{"formula": "LaAu2Sb", "sg": "Pmmn", "xc": "r2SCAN", "spectral width of the indefinite-permittivity range [eV]": 0.00, "avg. Im ε_inter for λ from 800 to 2500 nm": 37}
{"formula": "CoPd4Cu", "sg": "P4/mmm", "xc": "r2SCAN", "spectral width of the indefinite-permittivity range [eV]": 0.00, "avg. Im ε_inter for λ from 800 to 2500 nm": 44}
{"formula": "NiCuAs", "sg": "P4/nmm", "xc": "r2SCAN", "spectral width of the indefinite-permittivity range [eV]": 0.00, "avg. Im ε_inter for λ from 800 to 2500 nm": 26}
{"formula": "AuZn5Ga2", "sg": "Cm", "xc": "r2SCAN", "spectral width of the indefinite-permittivity range [eV]": 0.00, "avg. Im ε_inter for λ from 800 to 2500 nm": 52}
{"formula": "PdAuAl2", "sg": "P4/mmm", "xc": "r2SCAN", "spectral width of the indefinite-permittivity range [eV]": 0.00, "avg. Im ε_inter for λ from 800 to 2500 nm": 14}
{"formula": "Zr6CuGa2", "sg": "P-62m", "xc": "r2SCAN", "spectral width of the indefinite-permittivity range [eV]": 0.00, "avg. Im ε_inter for λ from 800 to 2500 nm": 27}
{"formula": "Ca3ScAl8", "sg": "P3m1", "xc": "r2SCAN", "spectral width of the indefinite-permittivity range [eV]": 0.00, "avg. Im ε_inter for λ from 800 to 2500 nm": 41}
{"formula": "HfZr9Zn2", "sg": "P4/mmm", "xc": "r2SCAN", "spectral width of the indefinite-permittivity range [eV]": 0.00, "avg. Im ε_inter for λ from 800 to 2500 nm": 62}
{"formula": "MgTa2Rh3", "sg": "P4/mmm", "xc": "r2SCAN", "spectral width of the indefinite-permittivity range [eV]": 0.00, "avg. Im ε_inter for λ from 800 to 2500 nm": 40}
{"formula": "Y2Co5B4", "sg": "Fmmm", "xc": "r2SCAN", "spectral width of the indefinite-permittivity range [eV]": 0.00, "avg. Im ε_inter for λ from 800 to 2500 nm": 35}
{"formula": "Ni3Ir2Ga3", "sg": "Cmmm", "xc": "r2SCAN", "spectral width of the indefinite-permittivity range [eV]": 0.00, "avg. Im ε_inter for λ from 800 to 2500 nm": 42}
{"formula": "Pd4BiAs3", "sg": "Imm2", "xc": "r2SCAN", "spectral width of the indefinite-permittivity range [eV]": 0.00, "avg. Im ε_inter for λ from 800 to 2500 nm": 56}
{"formula": "CaYAu6", "sg": "C2/m", "xc": "r2SCAN", "spectral width of the indefinite-permittivity range [eV]": 0.00, "avg. Im ε_inter for λ from 800 to 2500 nm": 38}
{"formula": "MgPt3Ga2", "sg": "P6/mmm", "xc": "r2SCAN", "spectral width of the indefinite-permittivity range [eV]": 0.00, "avg. Im ε_inter for λ from 800 to 2500 nm": 27}
{"formula": "Sr2InSn5", "sg": "Immm", "xc": "r2SCAN", "spectral width of the indefinite-permittivity range [eV]": 0.00, "avg. Im ε_inter for λ from 800 to 2500 nm": 47}
{"formula": "Sb2Se", "sg": "C2/m", "xc": "r2SCAN+rVV10", "spectral width of the indefinite-permittivity range [eV]": 0.00, "avg. Im ε_inter for λ from 800 to 2500 nm": 45}